Computed values

Compound	Space group	Method	Result
Zr4TeSe3	I4mm	PBEsol	unit-cell volume (16 atoms) 338.0 Å³; volume per atom 21.12 Å³
Cd2Ge2PAs3	C2	PET-OMAD-S (machine-learned potential)	unit-cell volume 387.6 Å³; number of atoms in the cell 16
TaGe2	I4/mmm	r²SCAN	unit-cell volume (6 atoms) 96.56 Å³
SnPbGe2Si8	P1	HSE06	unit-cell volume 274.4 Å³; number of atoms in the cell 12; volume per atom 22.86 Å³
In4PAsSb2	P3m1	PET-MAD-S 1.6 (machine-learned potential)	unit-cell volume 246.9 Å³; number of formula units Z 1
MgMn6(PO4)6	P1	r2SCAN+U	unit-cell volume 489.1 Å³; number of atoms in the cell 37; volume per atom 13.22 Å³
RbCuI2Br6	P-1	r2SCAN+rVV10	unit-cell volume (Z = 1) 345.7 Å³
Au3AgSn4	R3	PBEsol	unit-cell volume (hexagonal axes) 512.5 Å³; number of atoms in the cell 24; volume per atom 21.35 Å³
NdNiSiN	P4/nmm	PBEsol	unit-cell volume 114.5 Å³; number of formula units Z 2
Cu2ScAlSe4	I-42m	PET-MAD-S 1.6 (machine-learned potential)	unit-cell volume 365.5 Å³; number of atoms in the cell 16
TiSi	Cmmm	optB88-vdW	unit-cell volume (Z = 2) 59.00 Å³
YCu2Al3	P6/mmm	r²SCAN	unit-cell volume (6 atoms) 98.52 Å³
TiO2	P3121	rigid-ion Morse (force field)	unit-cell volume (Z = 3) 172.7 Å³
PbSeO3	P21/m	MACE-MPA-0 (machine-learned potential)	unit-cell volume 170.7 Å³; number of atoms in the cell 10
TaS	R-3m	HSE06	unit-cell volume (hexagonal axes) 92.45 Å³; number of formula units Z 3; volume per atom 15.41 Å³
LiEu3N2	R-3m	r²SCAN	unit-cell volume (hexagonal axes, Z = 3) 403.7 Å³; volume per atom 22.43 Å³
rock salt CsF	-	MS2	unit-cell volume 218.2 Å³; number of formula units Z 4
HfTiGe2O8	Imm2	BEEF-vdW	unit-cell volume 260.0 Å³; number of formula units Z 2; volume per atom 10.83 Å³
In2Ga2SSe3	P3m1	LDA	unit-cell volume (8 atoms) 199.5 Å³
LaAu4Pb3	P4/mmm	PET-OMAD-S (machine-learned potential)	unit-cell volume (8 atoms) 200.7 Å³
Ca20Si8O33(CO3)3	P1	r²SCAN	unit-cell volume (73 atoms) 968.7 Å³; volume per atom 13.27 Å³
L21 Co2HfAl	-	r²SCAN	unit-cell volume (16 atoms) 219.2 Å³
ScGeBiTe4	R3m	LDA	unit-cell volume (hexagonal axes, 21 atoms) 604.7 Å³
Hf4N3	C2/m	r2SCAN+D3(BJ)-ATM	unit-cell volume (Z = 2) 183.8 Å³